Computed values

Formula & Space group & System & expt. & Method & Result \\
\hline
tetragonal copper zinc tin sulphide & P$\bar{4}$2c, no. 112 & T = 300 K & Cu2ZnSnS4 (I-4): thermal conductivity 4.72 W/(m K) (300 K) & r²SCAN & phonon thermal conductivity along the a axis 9.2 W/m-K; lattice thermal conductivity κ$_{l}$ in the b direction 9.2 W/m-K; lattice thermal conductivity along the c axis 9.5 W/m-K \\
cubic RhIn$_{2}$ & Fm$\bar{3}$m, no. 225 & - & - & r²SCAN & density ρ 8.712 g/cc; mean distance to the closest neighbouring atom 2.741 angstrom; a-axis length 6.329 angstrom; average distance from the Rh site to its 8 nearest neighbors 2.741 angstrom \\
rhombohedral La$_{2}$NiAl & R3m, no. 160 & - & - & r²SCAN & elastic stiffness constant C$_{11}$ 85.6 GPa; elastic stiffness constant C$_{12}$ 34.6 GPa; elastic stiffness constant C$_{13}$ 17.2 GPa; elastic stiffness constant C$_{33}$ 24.6 GPa; elastic stiffness constant C$_{44}$ 29.0 GPa; elastic stiffness constant C$_{14}$ 9.2 GPa \\
Fm-3m PbTe(110) on P63/m Si3N4(10-10) & - & - & - & r2SCAN+rVV10 with HSE06 band edges & VBO (PbTe relative to Si$_{3}$N$_{4}$) 1.45 eV \\